Computed values

PBEsol predicts that TaPdAl (space group I4mm) has a volume of the conventional unit cell of 91.35 Å³, a number of formula units Z of 2 and a volume per atom of 15.23 Å³.

r2SCAN+rVV10 gives SrNiAuZn<sub>2</sub> (space group Cmcm) a cell volume (20 atoms) of 380.7 Å³.

r2SCAN gives Cs<sub>3</sub>PmSb<sub>2</sub>O<sub>6</sub> (space group P-3m1) a volume of the conventional unit cell (Z = 1) of 275.5 Å³.

r2SCAN predicts that Co<sub>6</sub>HfGe<sub>4</sub> (space group P-6m2) has a unit cell volume (Z = 1) of 138.5 Å³.

SevenNet-0+D3(BJ) (machine-learned potential) gives Sc<sub>2</sub>F<sub>3</sub>Br<sub>3</sub> (space group R3) a unit cell volume (hexagonal axes) of 550.3 Å³ and a number of formula units Z of 3.

r2SCAN+D3(BJ)-ATM gives ZrTiVSe<sub>6</sub> (space group Cm) a unit cell volume (18 atoms) of 422.3 Å³ and a volume per atom of 23.46 Å³.

HSE12s predicts that SrIn (space group Cmcm) has a unit cell volume (Z = 4) of 286.6 Å³ and a volume per atom of 35.82 Å³.

HSE06 predicts that ordered Si<sub>0.5</sub>Ge<sub>0.5</sub> (space group P-3m1) has a unit cell volume (4 atoms) of 85.31 Å³ and a volume per atom of 21.33 Å³.